DFT results

Within DFT-PBEsol, Zr4N5 (C2/m, #12) is found to have a volume of the unit cell of 233.1 Å³ and a number of formula units Z of 2.
ScLuO4 (Cm, #8) was studied in SevenNet-0 (machine-learned potential), where its volume of the unit cell (Z = 2) equals 138.2 Å³.
TaTl3Se2S2 (Fmm2, #42) was studied in r²SCAN+rVV10, where its volume of the unit cell equals 937.9 Å³ and its number of formula units Z equals 4.
MoBiN3 (Ama2, #40) was studied in hybrid DFT (HSE06), where its volume of the unit cell (Z = 4) equals 308.7 Å³.